Simulation summary

Compound	Space group	Method	Cell volume [Å³]	Number of formula units Z	Volume per atom [Å³]
TeI4	I41/amd	MS2	3675	16	45.94